Calculated properties

Ba3Sr2Mg3 [Immm] | r2SCAN meta-GGA | d ln μ/d ln V of the magnetic moment μ 0.44 | bulk modulus of elasticity 14.5 GPa
Mg$_2$LaZn$_2$ [I4/mmm, no. 139], -3% equibiaxial strain in (110) | HSE06 hybrid DFT (remark: without LO-TO splitting) | highest phonon wavenumber at q = 0 (without LO–TO splitting) 290 cm^-1
Ca2Ag3ZnAl4 [P-4m2] | r2SCAN meta-GGA | elastic constant C$_{11}$ 99.8 GPa | elastic constant C$_{12}$ 41.3 GPa | elastic constant C$_{13}$ 59.2 GPa | elastic constant C$_{33}$ 102 GPa | elastic constant C$_{44}$ 25.8 GPa | elastic constant C$_{66}$ 28.3 GPa
CaZn8 [I4/mmm] | r2SCAN meta-GGA | L* 92 | CIELAB a* 2 | b* 2 | CIELAB chroma 3
Ba5Sb4 [Cmce] | r²SCAN+rVV10 | linear pressure coefficient of E$_g$ -48.4 meV/GPa | calculated hydrostatic deformation potential of the gap (dE_g/dlnV) 1.51 eV | calculated rate of change of the minimum vertical gap with the natural logarithm of volume 1.00 eV | bulk modulus of elasticity 31.2 GPa
CuRu2O4 [Fd-3m] | r2SCAN meta-GGA | total magnetic moment per atom 0.43 μ_B/atom
La$_2$Pt$_4$ZnGe$_3$ [P$\bar{4}$m2, no. 115] | r2SCAN meta-GGA | ρ$_{calc}$ 11.5 g/cm3
C16H16Cl2N2O3 [P-1] | r²SCAN+rVV10 shifted to the HSE06 gap | calculated absorption onset relative to the band gap 0.03 eV | energy at which direct absorption first reaches 10 per micrometre 3.63 eV | α$_{direct}$ at λ = 589 nm 0.00 per μm
YBiO$_4$ [C2/c, no. 15] | PET-OMat-S (machine-learned potential) | G$_{Hill}$ 57.64 GPa | E$_{VRH}$ 149.2 GPa | Poisson's ratio from the Hill-averaged bulk and shear moduli 0.294 | longitudinal wave velocity of the polycrystalline aggregate 5.190 km/s | S-wave velocity of the polycrystalline material 2.803 km/s | Debye temperature derived from elastic moduli 389.7 K
Sr2CaAl2Ge2 [Immm] | r2SCAN meta-GGA | atomic volume 27.3 Å3/atom
LaGaAl [P$\bar{6}$m2, no. 187] | r2SCAN meta-GGA | volume-normalised absorption cross-section of a small spherical particle in water over 400–700 nm 14 μm²/μm³ | volume-normalised absorption cross-section of a small spherical particle in water over 700–1350 nm 5.4 μm²/μm³
K3B6O10Cl [R3m] | r2SCAN meta-GGA (remark: signs depend on the cell's orientation) | Pockels tensor component r$_{22}$ -0.96 pm/V | Pockels tensor component r$_{13}$ 0.36 pm/V | Pockels tensor component r$_{51}$ 0.22 pm/V | Pockels tensor component r$_{33}$ 0.07 pm/V
NH$_4$AlBP$_2$O$_8$(OH) [P2$_1$/c, no. 14] | HSE06 hybrid DFT | calculated min. direct gap 7.30 eV | calculated fundamental gap including spin–orbit effects 7.30 eV
LaNi$_2$In [Pmma, no. 51], neutral indium vacancy, In-rich regime | r2SCAN meta-GGA | formation enthalpy 1.82 eV
NbCoP [Pnma, no. 62] | r2SCAN meta-GGA | vibrational contribution to the free energy at 50 K 47 meV per atom | vibrational contribution to the free energy at 100 K 46 meV per atom | vibrational contribution to the free energy at 200 K 35 meV per atom | vibrational contribution to the free energy at 298 K 15 meV per atom | vibrational contribution to the free energy at 600 K -87 meV per atom | vibrational contribution to the free energy at 1000 K -279 meV per atom
Ce2ReC2 [Pnma] | r2SCAN meta-GGA | carbon 2p occupation number per atom 3.1 | occupied C 2p band centre relative to E$_F$ -3.26 eV